Computed values

Sc5Al3 [P4/mmm]
functional: MACE-MPA-0 (machine-learned potential)
K0: 66 GPa

orthorhombic ordered Sb2Se1.5S1.5 [Pmc21], (010) face, outermost layer S, subsurface Sb, Se, Se and Sb, from the bulk band edges
functional: HSE06
CBM depth below vacuum: 4.74 eV

tetragonal Ag4Pd4Ge [I4/mmm]
functional: PBEsol
lowest Γ-point phonon frequency excluding acoustic modes (imaginary reported as negative): 87.76 1/cm

α-BeO
functional: r2SCAN0
formation enthalpy: -3.04 eV atom⁻¹
experimental value: formation enthalpy -145.4 kcal/mol (α, 298 K)